compound, symmetry, system, functional, result
(011)-oriented monoclinic ZnH2Se2O8 surface, P21/c, "O (out of H2O) termination above O, Se, 2 H (out of H2O) and 2 O", DFT (r2SCAN), displacement of surface oxygen atoms away from the middle of the slab -0.51 Å
YCoGa5, P4/mmm, "(101) surface, ending in half a plane of Y over Ga", DFT (r2SCAN), displacement of surface yttrium atoms away from the middle of the slab -0.07 Å
Sr7Ru4O19, C2/m, "(100) surface, ending in 2 O over SrO", DFT (r2SCAN), displacement of surface oxygen atoms away from the middle of the slab 0.00 Å
(112)-oriented tetragonal Ba3Sn2O7 surface, I4/mmm, a half layer of BaO termination above Sn, DFT (r2SCAN), displacement of surface barium atoms away from the middle of the slab -0.03 Å; displacement of surface oxygen atoms away from the middle of the slab 0.79 Å
(100)-oriented monoclinic C9H7AgBF4N7 surface, P21/m, "2 H termination above 2 H, 2 C (out of C4N2), 2 C, 2 C, 3 N, 2 H, C2N2 (out of C4N2), F and F", r²SCAN+rVV10, displacement of surface hydrogen atoms away from the middle of the slab -0.62 Å
SrBi2Ta2O9, Aea2, "(100) surface, ending in half a plane of O over SrBi2Ta2O3", DFT (r2SCAN), displacement of surface oxygen atoms away from the middle of the slab -0.19 Å
(111)-oriented alpha-uranyl hydroxide surface, -, H termination above O, r²SCAN+rVV10, displacement of surface hydrogen atoms away from the middle of the slab 0.27 Å
Y2Cu2In, P4/mbm, "(110) surface, ending in half a plane of In over Y", DFT (r2SCAN), displacement of surface indium atoms away from the middle of the slab -0.22 Å